Cu1 Ni1 in Fdd2, No. 43 by LAK (remark: another spin order may be lower) -> magnetic moment 0.58 μB per formula unit